Simulation summary

At the r²SCAN level, La4Sn2Bi (space group I-42d) shows a calculated band gap of 0.00 eV. At the HSE06 level, PdNi2InSb (space group P3m1, No. 156) shows a calculated band gap of 0.00 eV. According to HSE06, Sr3FeSb2O9 (space group C2/m) has a calculated band gap of 0.18 eV. At the HSE06 level, Mn2Co3Al (space group Cmmm, No. 65) shows a calculated band gap of 0.00 eV. According to MS-B86bl, TaMoAsP (space group Imm2, No. 44) (uniaxial strain ε = +1.5% along [100]) has a calculated band gap of 0.00 eV. According to HSE06, a configurationally random alloy of CuAl(S0.893Se0.107)2 (space group I-42d, No. 122) has a calculated band gap of 3.03 eV. According to HSE06, KNaRu2O8 (space group C2/m, No. 12) has a calculated band gap of 1.13 eV. According to LDA, ScPdNi4 (space group F-43m) has a calculated band gap of 0.00 eV. According to HSE06, TaCuAl (space group P-62m) (on the lattice of TaIrAl) has a calculated band gap of 0.00 eV. According to PBEsol, Ba3Mg2Cu2As4 (space group P-3m1, No. 164) (uniaxial strain ε = -1% along [11-20]) (remark: doubtful: the gap is so narrow that the bands may be crossed or inverted) has a calculated band gap of 0.07 eV. According to HSE06, MnInAlS4 (space group I-4, No. 82) has a calculated band gap of 3.28 eV. At the HSE06 level, Y2Rh2Si (space group C2/c, No. 15) shows a calculated band gap of 0.00 eV. According to HSE06, BiCr2IrO8 (space group Cmmm, No. 65) has a calculated band gap of 0.64 eV. According to r²SCAN, Fe-langasite Ba3Fe3SbSi2O14 has a calculated band gap of 2.11 eV. According to PBEsol+DMFT, TaTiGe (space group P-62m, No. 189) has a calculated band gap of 0.00 eV. At the r²SCAN+rVV10 level, Rb3K2CuSb2 (space group R-3m, No. 166) shows a calculated band gap of 1.36 eV. At the rVV10 level, Kr (krypton) (space group Im-3m, No. 229) (under 1 GPa pressure) shows a calculated band gap of 6.84 eV. Experimentally, Kr (solid, Fm-3m) at ambient pressure has a band gap of 11.61 eV. At the r²SCAN level, PdAu2In6 (space group C2/c, No. 15) shows a calculated band gap of 0.00 eV. At the PBEsol+DMFT level, WMoAl2 (space group Pm) (on the lattice of WMoNi2) shows a calculated band gap of 0.00 eV. According to r²SCAN0, Bi2Mg4O9 (space group P-3c1, No. 165) has a calculated band gap of 4.21 eV. At the PBEsol+DMFT level, NiGeSe2 (space group P4/nmm) shows a calculated band gap of 0.00 eV. At the M06-2X level, RbKCl2F12 (space group R-3, No. 148) shows a calculated band gap of 7.49 eV. According to HSE06, TlAu2PO4 (space group I-42m, No. 121) (in the KAu2PO4 lattice) has a calculated band gap of 1.71 eV. According to HSE06, CsGaSnS4 (space group P21/m, No. 11) has a calculated band gap of 2.92 eV. In experiments on CsGaSnS4 (α, orthorhombic), the band gap is 3.07 eV. At the DD-r²SCANH with spin-orbit coupling level, MgSnO3 (space group R32) shows a calculated band gap of 5.42 eV. In experiments on MgSnO3 (phase not stated), the optical gap is 3.38 eV (film, direct allowed, spray-deposited from 1:1 Mg:Sn solution, annealed at 500 C, Tauc plot). According to r²SCAN, Zr4PdZn (space group P4/mmm, No. 123) has a calculated band gap of 0.00 eV. According to PBEsol+D3(BJ), ilmenite-type cadmium metagermanate has a calculated band gap of 1.52 eV. According to HSE06, La2YScS6 (space group P21/c, No. 14) has a calculated band gap of 3.08 eV. At the HSE06 level, Mg2LaHgP3 (space group P63/mmc, No. 194) (uniaxial strain ε = -1.2% along [11-20]) shows a calculated band gap of 0.39 eV. At the LDA level, RbCaCO3F (space group P-6m2, No. 187) shows a calculated band gap of 4.27 eV. At the r²SCAN level, FeNi4 (space group Cmmm, No. 65) shows a calculated band gap of 0.00 eV. According to AM05, CaPdRuSi2 (space group F222, No. 22) has a calculated band gap of 0.00 eV.